Calculated properties

LiAlBr4 (space group No. 11) by DFT-r2SCAN → cell volume (Z = 2) 365.2 Å³
zircon (ZrSiO4) by optB86b-vdW → cell volume (Z = 4) 265.0 Å³
Pu2Pd2In (space group No. 127) by PET-OMat-S (machine-learned potential) (remark: not the ground state) → cell volume (10 atoms) 227.9 Å³
GeSiO4 (space group No. 5) by SevenNet-0+D3(BJ) (machine-learned potential) → cell volume 363.9 Å³, number of formula units Z 4
NaC2N3 (space group No. 14) by DFT-r2SCAN → cell volume (Z = 12) 895.0 Å³
hcp Ni (space group P63/mmc) by DFT-r2SCAN → cell volume 21.10 Å³, number of atoms in the cell 2
CoMnRh2O6 (space group No. 146) by r2SCAN+U → cell volume (hexagonal axes, Z = 3) 307.8 Å³
double perovskite Ba2MgWO6 by rev-vdW-DF2 → cell volume 534.8 Å³, number of atoms in the cell 40